First-principles data

Ba₃Lu₄O₉ [R3], oxygen-site vacancy, 9b lattice site, (x, y, z) = (0.0, 0.54, 0.58), growth limit where this defect forms most easily by r2SCAN with HSE06 band edges (remark: further charges may be stable) → defect formation energy at the valence band maximum (q = +2) -6.05 eV, defect formation energy at the valence band maximum (q = +1) -2.92 eV, defect formation energy at the valence band maximum (q = 0) 1.00 eV
Y₅ScN₆ [C2/m], samarium substituting for yttrium, 2a site (0, 0, 0), most favorable growth conditions for the defect by r2SCAN with HSE06 band edges → defect formation energy at the valence band maximum (q = 0) 0.24 eV
defect chalcopyrite ZnGa₂Te₄, gallium-on-zinc antisite, growth conditions giving the lowest defect formation energy by r2SCAN+rVV10 with HSE06 band edges → defect formation energy at the valence band maximum (q = +1) -0.67 eV, defect formation energy at the valence band maximum (q = 0) 1.03 eV, defect formation energy at the valence band maximum (q = -1) 2.37 eV
tetragonal BaTiO3 [P4mm], Ti vacancy, in the growth that favours it most by r2SCAN with HSE06 band edges (remark: By its imaginary polar vibration the perfect crystal would distort at 0 K, and these numbers are for the undistorted form) → defect formation energy at the valence band maximum (q = +4) 1.53 eV, defect formation energy at the valence band maximum (q = +3) 2.35 eV, defect formation energy at the valence band maximum (q = +1) 3.65 eV, defect formation energy at the valence band maximum (q = 0) 4.67 eV, defect formation energy at the valence band maximum (q = -1) 5.78 eV, defect formation energy at the valence band maximum (q = -4) 8.33 eV
ZnPdF6 [R-3], interstitial F, in the growth that favours it most by r2SCAN with HSE06 band edges → defect formation energy at the valence band maximum (q = +1) 1.78 eV, defect formation energy at the valence band maximum (q = 0) 2.64 eV, defect formation energy at the valence band maximum (q = -1) 5.52 eV
InAlP₂ [P-4m2], indium-site vacancy, growth conditions giving the lowest defect formation energy by r2SCAN with HSE06 band edges → defect formation energy at the valence band maximum (q = +3) 1.51 eV, defect formation energy at the valence band maximum (q = +2) 2.21 eV, defect formation energy at the valence band maximum (q = +1) 2.65 eV, defect formation energy at the valence band maximum (q = 0) 3.94 eV, defect formation energy at the valence band maximum (q = -1) 4.57 eV, defect formation energy at the valence band maximum (q = -2) 5.60 eV
K₂AuP [Cmcm], manganese substituting for gold, growth conditions giving the lowest defect formation energy by r2SCAN+rVV10 with HSE06 band edges → defect formation energy at the valence band maximum (q = -1) 2.73 eV
BaAg2SnSe4 [I222], Ag vacancy, in the growth that favours it most by r2SCAN+rVV10 with HSE06 band edges → defect formation energy at the valence band maximum (q = 0) -0.03 eV, defect formation energy at the valence band maximum (q = -1) 0.00 eV
Sr5Ge2N6 [C2/c], S on N's site, site 8f at 0.22 0.07 0.44, in equilibrium with the phases into which the crystal would decompose by r2SCAN with HSE06 band edges → defect formation energy at the valence band maximum (q = -1) 4.59 eV
Ba3Hf2O7 [I4/mmm], interstitial Hf, in the growth that favours it most by r2SCAN with HSE06 band edges → defect formation energy at the valence band maximum (q = +4) -9.06 eV
C₉H₅N₃ [P2₁/c], hydrogen-site vacancy, Wyckoff 4e, x = 0.16, y = 0.6, z = 0.57, equilibrated with the competing phases the compound would decompose into by r2SCAN+rVV10 with HSE06 band edges → defect formation energy at the valence band maximum (q = +1) 0.24 eV, defect formation energy at the valence band maximum (q = 0) 1.66 eV, defect formation energy at the valence band maximum (q = -1) 5.33 eV
HfSe₃ [P2₁/m], hafnium-site vacancy, growth conditions giving the lowest defect formation energy by r2SCAN+rVV10 with HSE06 band edges → defect formation energy at the valence band maximum (q = -1) 3.39 eV, defect formation energy at the valence band maximum (q = -2) 3.96 eV, defect formation energy at the valence band maximum (q = -3) 5.25 eV